| crystal | space group | theory | phonon entropy at 50 K [J/(mol K)] | phonon entropy at 100 K [J/(mol K)] | phonon entropy at 200 K [J/(mol K)] | phonon entropy at 298 K [J/(mol K)] | phonon entropy at 600 K [J/(mol K)] | phonon entropy at 1000 K [J/(mol K)] |
|---|---|---|---|---|---|---|---|---|
| Mg4P6ON12 | I-43m | DFT (r2SCAN) | 5 | 37 | 140 | 251 | 536 | 796 |
| PdP2O7 | P21/c | DFT (r2SCAN) | 7 | 31 | 89 | 143 | 273 | 388 |
| Cs2Ag2ZrTe4 | C222 | r²SCAN+rVV10 | 105.3 | 218.7 | 359.1 | 445.5 | 601.2 | 715.5 |
| MnO₃Rb₃ | P2₁/c, No. 14 | r²SCAN+U | 33.6 | 88.2 | 170.8 | 229.6 | 343.0 | 430.5 |
| B₄MoY | Pbam, No. 55 | DFT (r2SCAN) | 1.8 | 12.6 | 45.0 | 78.0 | 159.6 | 229.8 |
| B₂O₆PtSr | R-3, No. 148 | DFT (r2SCAN) | 11 | 41 | 104 | 159 | 289 | 403 |
| C₆H₈MnO₄ | C2/c, No. 15 | r²SCAN+rVV10 | 21 | 63 | 144 | 211 | 382 | 555 |
| CdSe₄Zn₃ | P-4m2, No. 115 | r²SCAN+rVV10 | 44.8 | 116.0 | 227.2 | 301.6 | 437.6 | 538.4 |
| HfPdGa | P-62c | DFT (r2SCAN) | 13.2 | 41.4 | 84.9 | 112.8 | 164.1 | 201.9 |
| CsGdTe4 | P4/nbm | r²SCAN+rVV10 | 63.6 | 141.0 | 236.4 | 294.6 | 397.8 | 474.0 |
| GaMg₂N₄Sb | Pmn2₁, No. 31 | DFT (r2SCAN) | 5.6 | 25.6 | 77.6 | 127.2 | 241.6 | 337.6 |
| Cu₂GeS₂Se | Imm2, No. 44 | DFT (r2SCAN) | 24.0 | 69.0 | 144.0 | 196.8 | 296.4 | 372.0 |